Simulation summary

Pb₂HfTiO₆ (Pmm2) by HSE06 -> calculated maximum bandgap in the neighbourhood of the Fermi energy 3.459 eV, calculated gap between the highest occupied and lowest unoccupied levels 3.459 eV
Ga3Al2P4As (Imm2) by rSCAN -> calculated maximum bandgap in the neighbourhood of the Fermi energy 1.709 eV, calculated gap between the highest occupied and lowest unoccupied levels 1.709 eV